DFT results

Ga2TeSe (space group R-3m), sheared by +4.5% between the [11-20] and [1-100] axes | PBEsol | bulk resistivity at room temperature 20.9 μΩ cm
YPdZn (space group Pnma) | r2SCAN | bulk resistivity at room temperature 27.0 μΩ cm
Cu2Te2Se (space group P-1) | r2SCAN | bulk resistivity at room temperature 136.6 μΩ cm
Hf4ZrC4 (space group C2/m) | r2SCAN | bulk resistivity at room temperature 19.2 μΩ cm
PtAuZn (space group I4mm) | PBEsol | bulk resistivity at room temperature 4.8 μΩ cm
Ni6Zn2C (space group Fm-3m) | r2SCAN | bulk resistivity at room temperature 14.0 μΩ cm
Zr6C3O2 (space group C2/m) | r2SCAN | bulk resistivity at room temperature 30.2 μΩ cm
Ti2Nb2C3 (space group C2/m) | r2SCAN | bulk resistivity at room temperature 27.8 μΩ cm